Calculated properties

At the r²SCAN+rVV10 and r²SCAN level, CaLaAgTe3 [P21/m, #11] shows an electron Fröhlich coupling constant of 0.940, an electron polaron binding energy Ep of 19 meV, a m*_pol (electron) of 0.49 m₀, a Fröhlich coupling constant α for holes of 1.03, a binding energy E_pol of a hole polaron of 21 meV and a polaron-renormalized hole effective mass of 0.57 m₀.
At the r2SCAN level, NbPd2Pt4 [C2/m] shows an average Bader volume of Nb of 11.9 Å3, an average Bader volume of Pd of 14.6 Å3 and an average Bader volume of Pt of 16.6 Å3.
At the HSE06 + SOC level, CB electrons in BaAg2SiSeS3 [P1, #1] shows a Seebeck coefficient S at T = 900 K and doping concentration 1e+18 cm⁻³ of -489 μV K⁻¹, a Seebeck coefficient S at T = 900 K and doping concentration 1e+19 cm⁻³ of -295 μV K⁻¹ and a Seebeck coefficient S at T = 900 K and doping concentration 1e+20 cm⁻³ of -139 μV K⁻¹.
At the r²SCAN with HSE06 band edges level, Si_{Mg} in Cu2MgSiSe4 [Pmn21, #31] shows an unpaired electron count at charge +2 of 0.00, an unpaired electron count at charge +1 of 1, an unpaired electron count at charge 0 of 0.00 and an unpaired electron count at charge -1 of 1.
At the r2SCAN level, AgCuCdSiSe4 [I-4, #82] (on the lattice of AgCuZnSiSe4) shows a lowest q = 0 optical phonon frequency ν_opt (minus sign if imaginary) of 24.59 cm⁻¹.
According to HSE06, KUBr6 [C2/m] has a calculated bandgap energy of 2.77 eV.
According to r2SCAN, ScGeSe [P4/nmm] has an elastic shear modulus of 49 GPa and a tensile modulus of 124 GPa.
According to r2SCAN, TaNb2 [Cmmm, #65] has a reflectance trough wavelength of 580 nm and a dip reflectivity R_dip of 47 %.
At the r²SCAN+U+rVV10 level, CsBiVI6 [P312, #149] shows a hole effective mass mh* in the (001) plane of 5.6 m₀ and a m*h,∥c of 11 m₀.
At the r2SCAN level, Ca2AlSi2 [Immm, #71] shows a ΔHf of -0.44 eV atom⁻¹.
According to r2SCAN, Sr3YPt8 [R3m] has an electronic density of states at the Fermi level N(EF) of 0.83 per eV per atom.
According to HSE06, Fr2AmF6 [P-3m1, #164] has a calculated bandgap energy of 3.44 eV.